Calculated properties

| crystal | symmetry | method | result |
|---|---|---|---|
| C6H14N4 | P21/c | r²SCAN+rVV10 | modulus of rigidity 9 GPa; Young's modulus 24 GPa |
| Sr3Ca2Ge2N6 | C2/m | DFT-r2SCAN | modulus of rigidity 45 GPa; Young's modulus 116 GPa |
| PbVO3 | I4/m | r²SCAN+U | modulus of rigidity 43 GPa; Young's modulus 108 GPa |
| Rh2AgZn9 | P4/mmm | DFT-r2SCAN | modulus of rigidity 47.0 GPa; Young's modulus 126 GPa; Poisson's ratio ν 0.34; crystal density 8.99 g cm⁻³; inverse volume compressibility 130 GPa; universal anisotropy factor AU 1.7 |
| Rh2Al8Ge | C2/m | DFT-r2SCAN | modulus of rigidity 63.0 GPa; Young's modulus 161 GPa; Poisson's ratio ν 0.28; crystal density 4.82 g cm⁻³; inverse volume compressibility 120 GPa; universal anisotropy factor AU 0.35 |
| YAu2GaAl | P4/nmm | DFT-r2SCAN | modulus of rigidity 34.3 GPa; Young's modulus 93.5 GPa; Poisson's ratio ν 0.36; crystal density 9.86 g cm⁻³; inverse volume compressibility 112 GPa; universal anisotropy factor AU 0.31 |
| Sc4SnGeC2 | P-6m2 | DFT-r2SCAN | modulus of rigidity 73.7 GPa; Young's modulus 179 GPa; Poisson's ratio ν 0.21; crystal density 4.70 g cm⁻³; inverse volume compressibility 105 GPa; universal anisotropy factor AU 0.06 |
| LiBaAs | P-6m2 | r²SCAN+rVV10 | modulus of rigidity 25.8 GPa; Young's modulus 63.3 GPa; Poisson's ratio ν 0.22; crystal density 4.53 g cm⁻³; inverse volume compressibility 38.2 GPa; universal anisotropy factor AU 0.34 |
| Mg3PtO2(BO3)2 | C2/m | DFT-r2SCAN | modulus of rigidity 77.0 GPa; Young's modulus 198 GPa; Poisson's ratio ν 0.29; crystal density 5.07 g cm⁻³; inverse volume compressibility 152 GPa; universal anisotropy factor AU 0.91 |
| Mg2ZnS3 | Cmc21 | r²SCAN+rVV10 | modulus of rigidity 24 GPa; Young's modulus 63 GPa |
| Ag4TeO5 | C2/c | r²SCAN+rVV10 | modulus of rigidity 13 GPa; Young's modulus 37 GPa |
| CaLa2Ni9 | R3m | DFT-r2SCAN | modulus of rigidity 47.2 GPa; Young's modulus 125 GPa; Poisson's ratio ν 0.33; crystal density 7.93 g cm⁻³; inverse volume compressibility 121 GPa; universal anisotropy factor AU 0.25 |
| disodium trisilicate | C2/c | DFT-r2SCAN | modulus of rigidity 73.9 GPa; Young's modulus 182 GPa; Poisson's ratio ν 0.23; crystal density 3.31 g cm⁻³; inverse volume compressibility 104 GPa; universal anisotropy factor AU 0.96 |
| Hg7Cd24AuTe32 | P-42m | r²SCAN+rVV10 | modulus of rigidity 11 GPa; Young's modulus 30 GPa |
| InSiO3 | P-31m | DFT-r2SCAN | modulus of rigidity 60 GPa; Young's modulus 155 GPa |
| Li2CaSiSe4 | I-42m | r²SCAN+rVV10 | modulus of rigidity 20 GPa; Young's modulus 52 GPa |